r2SCAN+D3(BJ) predicts that GeSnS3Te in P3m1 (-0.5% biaxial strain in the (0001) plane) has a cell parameter a of 3.600 Å, a crystal density of 5.015 g/cm3, an average nearest-neighbor distance of 2.569 Å, a shortest center-to-vertex distance in the Sn coordination polyhedron of 2.550 Å and a distance from Sn to its farthest first-shell neighbor of 2.550 Å. vdW-DF2 gives alpha′-Ag3In (+2.4% [110] uniaxial strain, lateral dimensions fixed) a calculated energy band gap of 0.00 eV. r²SCAN predicts that YCo3Si7 in R-3c (remark: metallic, and in good metals electrons carry most of the heat) has a B/G ratio of 1.30, a vl of 7.98 km/s, a shear sound velocity of 4.92 km/s, a mean acoustic wave velocity of 5.43 km/s, a Debye temperature θD of 684 K and a minimum lattice thermal conductivity of 1.8 W m⁻¹ K⁻¹. r2SCAN+rVV10 predicts that AgB4O6F in C2 has an enthalpy of formation of -2.36 eV/atom. r²SCAN gives a substitutional Cr impurity at the Cu site (Cr_Cu) (next to 4 Al and 4 Cu) in β1-Cu3Al in Fm-3m (1 out of 24) a substitution energy E_sub of 0.85 eV. r2SCAN+rVV10 with HSE06 band edges gives Fm-3m Cs2TeCl6(110) on Immm RbO(001) a barrier height for holes going from Cs2TeCl6 to RbO of -1.07 eV and a barrier height for electrons going from RbO to Cs2TeCl6 of -1.38 eV. r²SCAN gives ZrB12H12 in C2/c a calculated minimum direct band gap of 0.58 eV. r²SCAN predicts that Sc5MnIr6 in Immm has a free-carrier plasma frequency of 4.52 eV, a vF,rms of 7.36 ×10⁵ m/s, a ρλ of 18.8 ×10⁻¹⁶ Ω m², a min. plasma freq. of 4.41 eV, a largest principal plasma frequency of 4.62 eV and a product of resistivity and electron mean free path along the most favourable axis of 17.6 ×10⁻¹⁶ Ω m². r2SCAN+rVV10 and r2SCAN predicts that Ca(NH3)2(BH4)2 in Pbcn has an electron polaron coupling constant α of 2.91, an electron polaron binding energy of 141 meV, a conduction-band polaron mass of 1.4 m0, a Fröhlich coupling constant α for holes of 5.43, a polaron binding energy Ep (holes) of 276 meV and an average LO phonon energy of 47 meV. r²SCAN gives tavorite-type LiMg(SO4)F a modulus of elasticity in shear of 33.8 GPa, a Young's modulus E of 86.1 GPa, a transverse contraction ratio of 0.28, a crystal density of 2.78 g/cm3, a B of 60.2 GPa and a universal elastic anisotropy index of 1.4. r²SCAN gives AlTaO4 in C2/m an EFG Vzz (Al) of -0.85 ×10²¹ V/m², an Al quadrupolar asymmetry parameter ηQ of 0.44, a magnitude of e²qQ/h at the Al site of 3.02 MHz, a highest-frequency Al NQR line of 0.874 MHz, an EFG Vzz (Ta) of 5.93 ×10²¹ V/m² and a Ta quadrupolar asymmetry parameter ηQ of 0.01. r2SCAN and r2SCAN+rVV10 gives ordered AgInTe0.5S1.5 in C2 a static dielectric constant ε0 of 10.5.